DFT results

At the PET-OMat-S (machine-learned potential) level, monoclinic Hf2VC3 [C2/m, #12] shows a volume of the unit cell (Z = 4) of 272.9 Å³ and a volume per atom of 11.37 Å³.
According to PET-OMAD-S (machine-learned potential), Ta [Im-3m] has a unit cell volume of 35.33 Å³ and a number of atoms in the cell of 2.
At the LAK level, trigonal Mg6IrPd2 [P-3m1, #164] shows a cell volume V of 157.8 Å³ and a number of formula units Z of 1.
According to r²SCAN, orthorhombic Ti2B3 [Cmcm, #63] has a unit cell volume (Z = 4) of 186.4 Å³ and a volume per atom of 9.320 Å³.
At the r2SCAN+rVV10 level, monoclinic KNa2InCl4 [P2/m, #10] shows a conventional cell volume (8 atoms) of 207.8 Å³ and a volume per atom of 25.97 Å³.
According to r²SCAN, monoclinic BaNi2As2 [C2/c, #15] has a unit cell volume (Z = 4) of 399.0 Å³ and a volume per atom of 19.95 Å³.
According to r²SCAN, monoclinic Ru3Ni3Ge2Si2 [Cm, #8] has a unit-cell volume (Z = 2) of 274.5 Å³ and a volume per atom of 13.73 Å³.
According to SG4, monoclinic AlNb2MoW2 [C2/m, #12] has a volume of the unit cell of 385.1 Å³, a number of formula units Z of 4 and a volume per atom of 16.05 Å³.
According to MACE-MPA-0 (machine-learned potential), trigonal Ba3P2O2S6 [P-3m1, #164] has a cell volume of 331.8 Å³ and a number of atoms in the cell of 13.
At the WC level, tetragonal ZnLa2N2 [I4/mmm, #139] shows a cell volume V (Z = 2) of 176.8 Å³ and a volume per atom of 17.68 Å³.
At the HISS level, rhombohedral Ba2GaAl [R3m, #160] shows a cell volume (hexagonal axes) of 489.3 Å³ and a number of formula units Z of 3.
At the r²SCAN level, hexagonal Ru2Ge [P-62m, #189] shows a volume of the unit cell (9 atoms) of 128.3 Å³.